Simulation summary

[r2SCAN+rVV10] orthorhombic Ba(OH)2·H2O(110) surface [Pmc21], terminated by H (out of OH), with O (out of OH), OH and BaH beneath: filled surface states above valence top = 0.36 eV, empty surface states below conduction bottom = 0.23 eV, tensile surface stress averaged over directions = 0.3 N/m